DFT (PBEsol) run on CdHg3Zn2Se6 (P1) finished: excess enthalpy over a mechanical mixture of Imm2 Cd2ZnSe3 and Imm2 Hg2ZnSe3 = 1.029 meV per atom, Poisson's ratio (Hill) = 0.353, polycrystalline longitudinal elastic wave velocity vl = 3.388 km s⁻¹, transverse sound velocity vt of the polycrystalline aggregate = 1.615 km s⁻¹, θD^el = 181.7 K